According to PBE, SbScTe3 (space group Immm, #71) has a unit cell volume of 624.3 Å³, a number of atoms in the cell of 20 and a volume per atom of 31.22 Å³. According to PBEsol, Mn2SeTe (space group P-6m2, #187) has a unit cell volume of 78.42 Å³ and a number of formula units Z of 1. At the r2SCAN level, hexagonal PRuZr shows a unit cell volume (Z = 3) of 137.0 Å³. According to r2SCAN, BeIr2SiU (space group P4/nmm, #129) has a cell volume (10 atoms) of 158.1 Å³ and a volume per atom of 15.81 Å³.